| Compound | Space group | System | Theory | Result |
|---|---|---|---|---|
| Nb13Pt3 intermetallic | Amm2 | - | r2SCAN | formation energy per atom -0.28 eV per atom |
| Sc2Pd | P-62m | - | r2SCAN | Re εr at 633 nm wavelength 0.00; ε″(633 nm) 11 |
| SnB2TiO6 | R-3 | -1.6% biaxial strain in the (11-20) plane | r2SCAN | strain energy 4.228 meV atom⁻¹; avg. in-plane stress (+ = tension) -3.883 GPa |
| BaGeTeO6 | P312 | Cr_Te | HSE06 | (+2/0) CTL above the VBM 0.97 eV; (+2/0) CTL below the CBM 4.05 eV; (0/-1) CTL above the VBM 1.84 eV; (0/-1) CTL below the CBM 3.19 eV; (-1/-2) CTL above the VBM 3.31 eV; (-1/-2) CTL below the CBM 1.71 eV |